Computed values

compound, space group, theory, density [g/cm³], energy above competing phases [meV/atom], cohesive energy [eV/atom]
Ca6CBi2O, Fm-3m, r2SCAN+rVV10, 4.82, 18, 4.16